Crystal  Space group  Theory  Result
Te2Se  No. 13  r²SCAN  density 5.15 g/cm³; energy above competing phases 39 meV/atom; cohesive energy 2.33 eV/atom
RbLiMnI4  No. 82  HSE  sizes of the largest moments within atomic spheres (Mn) 4.56 μB
Ca5Al2Bi  I4/mcm  r²SCAN  magnetisation 0.083 T; spin polarisation at Fermi level 8 %
CrAu6Ga  No. 69  r²SCAN  largest spin moment within a sphere 3.65 μB
Sm3Ru2Ge2  No. 57  r²SCAN  plasma frequency 1.90 eV; rms Fermi velocity 2.99 ×10⁵ m/s; resistivity times mean free path 43.9 ×10⁻¹⁶ Ω m²; lowest plasma frequency 1.26 eV; highest plasma frequency 2.69 eV; resistivity times mean free path along best axis 24.0 ×10⁻¹⁶ Ω m²
spherocobaltite (cobalt(II) carbonate)  -  r2SCAN+U  hole mass (in the ab plane) 2.4 m_e; hole mass (along c) 5.5 m_e
BaSr2Fe2O6  No. 139  HSE  calculated band gap 2.88 eV
RbMnAsO  No. 26  r2SCAN shifted to the HSE06 gap  refractive index at long wavelengths 4.26; electronic permittivity 18.1; birefringence at long wavelengths 3.087; birefringence at 589 nm 0.657; onset of direct absorption at 1 per μm 0.67 eV; calculated onset above band gap 0.03 eV